r2SCAN meta-GGA run on Y₂Ir₄CuGe₃ (P-4m2, No. 115) finished: mean Bader atomic volume of yttrium = 14.9 Å3, mean Bader atomic volume of iridium = 22.3 Å3, mean Bader atomic volume of copper = 12.6 Å3, mean Bader atomic volume of germanium = 14.4 Å3
r2SCAN+rVV10 run on K₃Tl₂PaSe₆ (C2/m, No. 12) finished: mean Bader atomic volume of potassium = 21.7 Å3, mean Bader atomic volume of thallium = 25.9 Å3, mean Bader atomic volume of protactinium = 20.3 Å3, mean Bader atomic volume of selenium = 37.1 Å3
r2SCAN meta-GGA run on Nb₂VSn (P4₂/mmc, No. 131) finished: mean Bader atomic volume of niobium = 17.2 Å3, mean Bader atomic volume of vanadium = 14.1 Å3, mean Bader atomic volume of tin = 22.8 Å3
r2SCAN meta-GGA run on Sc₄Cr₂Al₃C₃ (C2/c, No. 15) finished: mean Bader atomic volume of scandium = 10.5 Å3, mean Bader atomic volume of chromium = 11.8 Å3, mean Bader atomic volume of aluminum = 23.4 Å3, mean Bader atomic volume of carbon = 13.7 Å3